## W3Ru3Cd [Cm]
r²SCAN results
theoretical density: 14.64 g/cc
energy relative to competing phases: 72 meV atom⁻¹
cohesive energy Ec: 6.22 eV atom⁻¹
N(EF): 0.63 per eV per atom

## BaSnSeS [P63mc]
r2SCAN+rVV10 results
remark: elastically unstable
theoretical density: 4.61 g/cc

## KGd(CO3)F2 [Fddd]
r²SCAN results
theoretical density: 4.59 g/cc

## CaPd4Ga3 [P63/mmc]
r²SCAN results
theoretical density: 8.39 g/cc
energy relative to competing phases: 81 meV atom⁻¹
cohesive energy Ec: 4.07 eV atom⁻¹
N(EF): 0.42 per eV per atom

## Ca8Ge15OsO40 [Pm]
r2SCANh results
theoretical density: 5.39 g/cc

## Mo7B2 [Pmmn]
r²SCAN results
theoretical density: 9.64 g/cc
energy relative to competing phases: 9 meV atom⁻¹
cohesive energy Ec: 5.98 eV atom⁻¹
N(EF): 0.50 per eV per atom

## amorphous Fe70B25Nb5 alloy
r²SCAN results
remark: a learned potential made the glass
mass per unit volume: 7.37 g/cc

## a-HfO2–SiO2–Lu2O3 (58.7 mol% HfO2, 32.6 mol% SiO2, 8.7 mol% Lu2O3)
r2SCAN+rVV10 results
remark: a learned potential made the glass
density (d): 7.309 g/cc
elastic modulus: 116.336 GPa
mean cation coordination number: 5.631
bond length (mean): 2.035 Å
energy of formation from the elements: -3.491 eV atom⁻¹

## Pt2Ag3 [Immm]
r²SCAN results
theoretical density: 14.52 g/cc
average nearest-neighbor distance: 2.784 Å
lattice parameter a: 2.798 Å
unit-cell edge length b: 4.152 Å
c lattice constant: 14.05 Å
mean Pt-site bond distance (CN = 12): 2.846 Å

## BiO(NO3) [Aem2]
r2SCAN+rVV10 results
theoretical density: 6.08 g/cc
energy relative to competing phases: 43 meV atom⁻¹
cohesive energy Ec: 3.89 eV atom⁻¹
experiment: BiO(NO3) (phase not stated): density = 4.93 g/cm³ (298 K)

## tungsten triselenide [Pm-3m], +0.8% (001) biaxial strain
r²SCAN results
theoretical density: 5.805 g/cc
average nearest-neighbor distance: 2.463 Å
longest W–neighbour distance in the first coordination sphere: 2.480 Å

## a-SiO2-ZrO2-TiO2 (molar ratio 34:34:32)
r2SCAN+rVV10 results
remark: a learned potential made the glass
density (d): 3.777 g/cc
elastic modulus: 88.9 GPa
mean cation coordination number: 5.14
bond length (mean): 1.919 Å
energy of formation from the elements: -3.27 eV atom⁻¹

## a-Nb2O5-Ta2O5 (molar ratio 53:47)
r2SCAN+rVV10 results
remark: a learned potential made the glass
density (d): 5.575 g/cc
elastic modulus: 72.535 GPa
mean cation coordination number: 5.560
bond length (mean): 1.955 Å
energy of formation from the elements: -2.911 eV atom⁻¹

## Li6Zn6V5SbO24 [P1]
PBEsol results
theoretical density: 3.59 g/cc

## RbCaAg2Te4 [I4mm]
r²SCAN results
theoretical density: 5.82 g/cc
energy relative to competing phases: 39 meV atom⁻¹
cohesive energy Ec: 2.98 eV atom⁻¹
N(EF): 0.24 per eV per atom

## a-TiO2-HfO2 (molar ratio 59:41)
r2SCAN+rVV10 results
remark: a learned potential made the glass
density (d): 6.341 g/cc
elastic modulus: 140.574 GPa
mean cation coordination number: 6.030
bond length (mean): 2.019 Å
energy of formation from the elements: -3.477 eV atom⁻¹

## a-SnO2–In2O3–ZnO–WO3 (51.5 mol% SnO2, 17 mol% In2O3, 19.9 mol% ZnO, 11.7 mol% WO3)
r2SCAN+rVV10 results
remark: a learned potential made the glass
mass per unit volume: 6.63 g/cc

## CsPdO6Cl [P312]
HSE06 results
theoretical density: 4.493 g/cc
average nearest-neighbor distance: 1.844 Å
lattice parameter a: 4.840 Å
c lattice constant: 6.754 Å
mean Cl-site bond distance (CN = 6): 1.659 Å

## amorphous Fe58B35Co7 alloy
r²SCAN results
remark: a learned potential made the glass
mass per unit volume: 7.14 g/cc

## CdSb2F8 [C2/c]
optB86b-vdW results
theoretical density: 5.19 g/cc
energy relative to competing phases: 30 meV atom⁻¹

## a-HfO2-ZrO2-SiO2 (molar ratio 75:17:8)
r2SCAN+rVV10 results
remark: a learned potential made the glass
density (d): 8.324 g/cc
elastic modulus: 142.001 GPa
mean cation coordination number: 6.235
bond length (mean): 2.086 Å
energy of formation from the elements: -3.656 eV atom⁻¹

## CoNi3As4 [Pmma]
r²SCAN results
theoretical density: 7.97 g/cc
energy relative to competing phases: 36 meV atom⁻¹
cohesive energy Ec: 4.03 eV atom⁻¹
N(EF): 0.53 per eV per atom

## Mn2Au4Zn3 [C2/m]
r²SCAN results
theoretical density: 12.7 g/cc

## CaSn2As2 [R-3m]
r²SCAN results
theoretical density: 5.37 g/cc
energy relative to competing phases: -43 meV atom⁻¹
cohesive energy Ec: 3.48 eV atom⁻¹
N(EF): 0.05 per eV per atom

## almandine garnet Fe3Al2Si3O12
r2SCAN+U results
theoretical density: 4.31 g/cc
energy relative to competing phases: -2 meV atom⁻¹
experiment: density = 4.32 g/cm³ (garnet (almandine), pure synthetic)

## TiFe4Ir [F-43m], +1.2% uniaxial strain along [001]
PBEsol results
theoretical density: 10.77 g/cc
average nearest-neighbor distance: 2.446 Å
minimum first-shell distance around Ir: 2.722 Å
longest Ir–neighbour distance in the first coordination sphere: 2.853 Å
mean lateral strain ε_lat: -0.386 %

## LaRhPdSnSb [P4/nmm]
r²SCAN results
theoretical density: 8.79 g/cc

## Ag4Hg2Si2SeSTe6 [P1]
PBEsol results
theoretical density: 6.401 g/cc
average nearest-neighbor distance: 2.491 Å
lattice parameter a: 7.435 Å
unit-cell edge length b: 7.453 Å
c lattice constant: 8.684 Å
mean Hg-site bond distance (CN = 4): 2.805 Å

## Ba2SrNbO6 [C2/m]
r²SCAN results
theoretical density: 5.58 g/cc

## Sr9Bi4O3 [I4mm]
r²SCAN results
theoretical density: 5.72 g/cc
energy relative to competing phases: 35 meV atom⁻¹
cohesive energy Ec: 3.94 eV atom⁻¹

## a-SiO2–La2O3–Ta2O5–TiO2 (52.7 mol% SiO2, 20.3 mol% La2O3, 14.9 mol% Ta2O5, 12.2 mol% TiO2)
a learned potential results
mass per unit volume: 4.950 g/cc
number of atoms per unit volume: 68.904 atoms/nm³
mean cation coordination number: 5.499

## K16Na16(TeSO2)(TeO3)15 [P1]
r²SCAN results
theoretical density: 3.47 g/cc
energy relative to competing phases: 65 meV atom⁻¹
cohesive energy Ec: 3.70 eV atom⁻¹